Calculated properties

With DFT-HSE06, we obtain for RaIn$_{2}$H$_{6}$ (space group R3m) (remark: doubtful: it includes the strain energy of another functional's geometry) an energy of formation of 0.08 eV/atom.
With DFT-PBEsol, we obtain for Ti6Fe7 (space group R-3m) an energy of formation of -0.31 eV/atom.
Calculations on Mg$_{3}$Au$_{3}$Ga$_{8}$ (space group Immm) with DFT-r2SCAN yield an energy of formation of -0.19 eV/atom.
With RPA@r2SCAN, we obtain for CdSnN2 (space group I-42d) an energy of formation of 0.15 eV/atom.
Calculations on C$_{12}$H$_{11}$Br$_{2}$NO$_{2}$ (space group P$\bar{1}$) with r2SCAN+rVV10 yield an energy of formation of -0.17 eV/atom.
With DFT-r2SCAN, we obtain for ZrNiCuAl (space group P6$_{3}$mc) an energy of formation of -0.52 eV/atom.
Calculations on lutetium monosilicide (space group Cmcm) with r2SCANh yield an energy of formation of -0.85 eV/atom.
Calculations on CdSiAsP (space group I2$_{1}$2$_{1}$2$_{1}$) with DFT-HSE06 yield an energy of formation of -0.23 eV/atom.